Computed values

Cd4AuIrBa2 in Amm2 was studied in PBEsol, where its volume of the conventional unit cell equals 406.0 Å³ and its number of formula units Z equals 2.

Within PET-OMat-S (machine-learned potential), cobalt monoselenide in P6_3/mmc is found to have a volume of the conventional unit cell (4 atoms) of 58.97 Å³.

Within PBEsol, TiGe in Immm is found to have a volume of the conventional unit cell of 259.4 Å³, a number of atoms in the cell of 16 and a volume per atom of 16.21 Å³.

Within LDA, Y3CuZn2 in P-3m1 is found to have a volume of the conventional unit cell (6 atoms) of 122.7 Å³ and a volume per atom of 20.45 Å³.

Be2MnI6 in Ibam was studied in r2SCAN+U, where its volume of the conventional unit cell equals 1427 Å³ and its number of atoms in the cell equals 36.

Within Stillinger-Weber (force field), ordered Cd0.6Hg0.4Te in Imm2 is found to have a volume of the conventional unit cell of 677.4 Å³ and a number of atoms in the cell of 20.

Sn4CSi3 in Amm2 was studied in GFN1-xTB (tight binding), where its volume of the conventional unit cell equals 372.0 Å³ and its number of atoms in the cell equals 16.

Within r²SCAN, ReNa5O6 in C2/m is found to have a volume of the conventional unit cell of 283.9 Å³, a number of atoms in the cell of 24 and a volume per atom of 11.83 Å³.

GaZn2Y3 in P4/mmm was studied in r2SCAN+D3(BJ)-ATM, where its volume of the conventional unit cell (6 atoms) equals 134.2 Å³.

Ti3Hf2C4 in C2/m was studied in r²SCAN, where its volume of the conventional unit cell equals 220.7 Å³, its number of formula units Z equals 2 and its volume per atom equals 12.26 Å³.

Ni3Sr4Sb in Pmm2 was studied in MACE-MPA-0 (machine-learned potential), where its volume of the conventional unit cell equals 227.6 Å³, its number of formula units Z equals 1 and its volume per atom equals 28.45 Å³.

Within LDA, tetradymite-type Bi2SeTe2 in R-3m is found to have a volume of the conventional unit cell (hexagonal axes, 15 atoms) of 463.0 Å³ and a volume per atom of 30.86 Å³.

Within r²SCAN, NiPt3Mn4 in P4/mmm is found to have a volume of the conventional unit cell (8 atoms) of 114.9 Å³.

Within r2SCAN+D3(BJ), Al4N3P in P-6m2 is found to have a volume of the conventional unit cell of 143.9 Å³, a number of atoms in the cell of 8 and a volume per atom of 17.98 Å³.

WTaSi in P-62m was studied in OFR2, where its volume of the conventional unit cell equals 136.3 Å³ and its number of atoms in the cell equals 9.

Within PBE+U, YMO in P6_3cm is found to have a volume of the conventional unit cell (30 atoms) of 386.4 Å³.

CuAgTeO in P4/nmm was studied in SG4, where its volume of the conventional unit cell equals 147.6 Å³, its number of formula units Z equals 2 and its volume per atom equals 18.45 Å³.

Bi3CoMnSb in Pm was studied in SevenNet-l3i5 (machine-learned potential) (remark: doubtful: it relaxed to a cell whose proportions differ from the given one's by over 8%), where its volume of the conventional unit cell (Z = 1) equals 144.8 Å³ and its volume per atom equals 24.13 Å³.

Tc6Cs4Se13 in C2/c was studied in r2SCAN+rVV10, where its volume of the conventional unit cell equals 2550 Å³ and its number of atoms in the cell equals 92.

NaSO4 in P-1 was studied in PET-OMAD-S (machine-learned potential), where its volume of the conventional unit cell (Z = 2) equals 157.2 Å³.

Within PET-OMat-S (machine-learned potential), HgSn2ZnSe4 in P2/m is found to have a volume of the conventional unit cell of 198.0 Å³, a number of formula units Z of 1 and a volume per atom of 24.76 Å³.

Within PBEsol, SnRe51 in P-6 is found to have a volume of the conventional unit cell (52 atoms) of 761.3 Å³ and a volume per atom of 14.64 Å³.

Within PET-MAD-S 1.6 (machine-learned potential), Mg4Ca2As3N in Cm is found to have a volume of the conventional unit cell of 420.1 Å³ and a number of formula units Z of 2.

Within r2SCAN+rVV10, VSTe in P2/m is found to have a volume of the conventional unit cell (6 atoms) of 130.1 Å³ and a volume per atom of 21.69 Å³.